compound  symmetry  case  theory  ΔV/V [%]
AlB2-type TiB$_2$  -  under 7.5 GPa pressure  PBEsol  -2.674
Al2PSb  P3m1  at 1 GPa  PBEsol  -1.465
α-NiS  -  under 15 GPa pressure  PBEsol  -7.515
Zn$_2$CaP$_2$  P-3m1  under 5 GPa pressure  PBEsol  -5.715